Computed values

## a-In₀.₆₆Mg₀.₁₉Sn₀.₁₅Ox
r2SCAN with HSE06's shift results
remark: a learned potential made the glass
refractive index at 633 nm: 2.056

## orthorhombic Cu1 In1 Pd2 (space group Pmmn, orthorhombic)
r2SCAN results
imaginary dielectric function ε_2 (interband only) at 3 eV: 7.6
imaginary dielectric function ε_2 (interband only) at 5 eV: 6.1

## CuPt2Te4 (space group Cmmm)
r2SCAN+rVV10 results
Cu 3d PDOS per atom integrated over occupied states: 9.8
occupied Cu 3d band centre relative to E_F: -2.86 eV
Pt 5d PDOS per atom integrated over occupied states: 8.8
occupied Pt 5d band centre relative to E_F: -4.13 eV
Te 5s PDOS per atom integrated over occupied states: 1.8
occupied Te 5s band centre relative to E_F: -12.04 eV

## monoclinic CoC₂O₄·2H₂O (space group C2/c, monoclinic)
r2SCAN+U+rVV10 results
Pugh ratio (K/G): 2.00
longitudinal speed of sound: 4.73 km/s
sound velocity v_T (shear mode): 2.59 km/s
average acoustic velocity: 2.89 km/s
T_D: 414 K
minimum lattice contribution to the thermal conductivity: 1.3 W/m-K

## tetragonal Al2 Rh3 Ta1 (space group P4/mmm, tetragonal)
r2SCAN results
C11: 416 GPa
C12: 125 GPa
C13: 156 GPa
C33: 382 GPa
C44: 134 GPa
C66: 99.6 GPa

## monoclinic Ba1 N3 Pu1 Sr1 (space group C2/c, monoclinic)
r2SCAN results
effective density of states in the valence band at 300 K: 2.1e+20 cm⁻³
spacing between the uppermost valence band and the next one of like spin: 0.00 eV
magnitude of the VBM offset between spin channels: 0.30 eV

## Lu8Te (space group P-62m)
r2SCAN results
ρ × λ (worst axis): 47.3 ×10⁻¹⁶ Ω m²

## trigonal As4 Cr1 Mg5 (space group P3̄m1, trigonal)
r2SCAN+rVV10 results
volume: 20.2 A^3/atom

## Rb2PuAs2O6 (space group C2/m)
r2SCAN results
calculated min. direct gap: 1.21 eV
calculated E_gap with SO coupling: 1.04 eV

## cubic H1 In2 Zr6 (space group Fm3̄m, cubic)
r2SCAN results
wavelength at the reflectance minimum: 450 nm
reflectance at the dip: 47 %

## D023 HfAl₃ (space group I4/mmm, tetragonal), holes in the valence band
r2SCAN with spin–orbit coupling results
remark: The undoped crystal's own electrons and holes change the coefficient by 10 μV/K or more up to 10²¹ per cm³ at 300 K, up to 10²¹ at 600 K and up to 10²¹ at 900 K, and the second set's often at heavier doping and lower temperature too. Those values, of which some even have their sign reversed, hang on the overlap, and on giving electrons and holes the same relaxation time
300 K Seebeck coefficient when doped to 1e+18 carriers per cubic centimeter: 1 uV/K
300 K Seebeck coefficient when doped to 1e+19 carriers per cubic centimeter: 1 uV/K
300 K Seebeck coefficient when doped to 1e+20 carriers per cubic centimeter: 1 uV/K
300 K Seebeck coefficient when doped to 1e+21 carriers per cubic centimeter: -1 uV/K

## chalcopyrite ZnGeP₂
AM05 results
calculated band-gap energy: 1.14 eV
measured: band gap 2.2 eV

## orthorhombic Cr5 Ga1 (space group Cmmm, orthorhombic)
r2SCAN results
bare plasma frequency ω_pl: 0.77 eV
r.m.s. Fermi speed: 2.94 ×10⁵ m/s
ρ·λ: 291 ×10⁻¹⁶ Ω m²
ω_p,min: 0.49 eV
maximum Drude plasma frequency: 1.13 eV
ρ × λ (best axis): 176 ×10⁻¹⁶ Ω m²

## cubic Al1 Cl6 Cs2 K1 (space group Fm3̄m, cubic)
HSE06+BSE results
E_B of the lowest-lying direct exciton: 1.357 eV
index of refraction at 589 nm (excitons included): 1.754

## rhombohedral La1 Sr2 Zn9 (space group R3̄m, rhombohedral)
r2SCAN results
La 5d PDOS per atom integrated over occupied states: 3.0
occupied La 5d band centre relative to E_F: -2.06 eV
La 4f PDOS per atom integrated over occupied states: 0.2
occupied La 4f band centre relative to E_F: -1.20 eV
Zn 3d PDOS per atom integrated over occupied states: 10
occupied Zn 3d band centre relative to E_F: -7.38 eV

## orthorhombic ordered Mg₀.₆Zn₀.₂Cd₀.₂ (space group Imm2, orthorhombic), pressure: 1 GPa
PBEsol results
remark: without LO-TO splitting
highest phonon wavenumber at q = 0 (without LO–TO splitting): 286 cm⁻¹